Simulation summary

Compound; Symmetry; Method; Result
Ca3ScHf2P6; C2/m; r2SCAN meta-GGA; "energy above hull 34 meV/atom; cohesive energy 5.04 eV/atom; states at Fermi level 0.21 per eV per atom; unenhanced Sommerfeld coefficient 6.0 mJ/(mol K²); density 4.64 g/cm³; formation energy with spin-orbit coupling -1.431 eV/atom"
Ga₅Ni₂Hf; I4/mmm, no. 139; r2SCAN meta-GGA; "energy above hull 46 meV/atom; cohesive energy 4.14 eV/atom; states at Fermi level 0.30 per eV per atom; unenhanced Sommerfeld coefficient 5.68 mJ/(mol K²); density 9.34 g/cm³; formation energy with spin-orbit coupling -0.407 eV/atom"
Sn₆RhCa₂; Amm2, no. 38; r2SCAN meta-GGA; "energy above hull 84 meV/atom; cohesive energy 3.66 eV/atom; states at Fermi level 0.51 per eV per atom; unenhanced Sommerfeld coefficient 10.89 mJ/(mol K²); density 6.15 g/cm³; formation energy with spin-orbit coupling -0.419 eV/atom"
Zn₂PdMg₂; C2/c, no. 15; r2SCAN meta-GGA; "energy above hull 89 meV/atom; cohesive energy 2.44 eV/atom; states at Fermi level 0.31 per eV per atom; unenhanced Sommerfeld coefficient 3.70 mJ/(mol K²); density 5.74 g/cm³"
Pt₇YP₂; I4/mmm, no. 139; r2SCAN meta-GGA; "energy above hull 63 meV/atom; cohesive energy 5.76 eV/atom; states at Fermi level 0.35 per eV per atom; unenhanced Sommerfeld coefficient 8.2 mJ/(mol K²); density 15.63 g/cm³; formation energy with spin-orbit coupling -0.653 eV/atom"
SnInAg₄; F-43m, no. 216; r2SCAN meta-GGA; "energy above hull 105 meV/atom; cohesive energy 2.79 eV/atom; states at Fermi level 0.30 per eV per atom; unenhanced Sommerfeld coefficient 4.26 mJ/(mol K²); density 9.11 g/cm³; formation energy with spin-orbit coupling 0.069 eV/atom"
PtIr₂; Immm, no. 71; r2SCAN meta-GGA; "energy above hull 74 meV/atom; cohesive energy 6.57 eV/atom; states at Fermi level 1.19 per eV per atom; unenhanced Sommerfeld coefficient 8.43 mJ/(mol K²); density 22.05 g/cm³; formation energy with spin-orbit coupling 0.072 eV/atom"
Y4BiSb2Se; P2/m; r2SCAN+rVV10; "energy above hull 13 meV/atom; cohesive energy 5.02 eV/atom; states at Fermi level 0.24 per eV per atom; unenhanced Sommerfeld coefficient 4.56 mJ/(mol K²); density 6.45 g/cm³; formation energy with spin-orbit coupling -1.494 eV/atom"
Cd₂Ca₃P₄; C2/m, no. 12; r2SCAN meta-GGA; "energy above hull 52 meV/atom; cohesive energy 3.36 eV/atom; states at Fermi level 0.04 per eV per atom; unenhanced Sommerfeld coefficient 0.99 mJ/(mol K²); density 3.87 g/cm³"
NiZrAs; P-6m2, no. 187; r2SCAN meta-GGA; "energy above hull 0.0 meV/atom; cohesive energy 5.37 eV/atom; states at Fermi level 0.65 per eV per atom; unenhanced Sommerfeld coefficient 4.56 mJ/(mol K²); density 7.79 g/cm³"
InZrRh₂; I4/mmm, no. 139; r2SCAN meta-GGA; "energy above hull 0.0 meV/atom; cohesive energy 5.59 eV/atom; states at Fermi level 0.30 per eV per atom; unenhanced Sommerfeld coefficient 2.80 mJ/(mol K²); density 10.14 g/cm³"
Sr2ScZrO6; C2/m; r2SCAN meta-GGA; "energy above hull 87 meV/atom; cohesive energy 6.34 eV/atom; states at Fermi level 0.62 per eV per atom; unenhanced Sommerfeld coefficient 14.7 mJ/(mol K²); density 4.89 g/cm³"
Ag3SiI2F6; C2/m; r2SCAN meta-GGA; "energy above hull 36 meV/atom; cohesive energy 3.62 eV/atom; states at Fermi level 0.38 per eV per atom; unenhanced Sommerfeld coefficient 10.8 mJ/(mol K²); density 5.41 g/cm³; formation energy with spin-orbit coupling -1.863 eV/atom"
ZnIrMg₆; I4/mmm, no. 139; r2SCAN meta-GGA; "energy above hull 78 meV/atom; cohesive energy 2.52 eV/atom; states at Fermi level 0.28 per eV per atom; unenhanced Sommerfeld coefficient 5.28 mJ/(mol K²); density 4.47 g/cm³; formation energy with spin-orbit coupling -0.151 eV/atom"
Pt₃IrNb₁₂; Pmmm, no. 47; r2SCAN meta-GGA; "energy above hull 0.0 meV/atom; cohesive energy 6.80 eV/atom; states at Fermi level 1.07 per eV per atom; unenhanced Sommerfeld coefficient 40.3 mJ/(mol K²); density 11.4 g/cm³; formation energy with spin-orbit coupling -0.477 eV/atom"
Co₄TiGe₆; I-42m, no. 121; r2SCAN meta-GGA; "energy above hull 107 meV/atom; cohesive energy 4.38 eV/atom; states at Fermi level 0.49 per eV per atom; unenhanced Sommerfeld coefficient 12.5 mJ/(mol K²); density 7.57 g/cm³"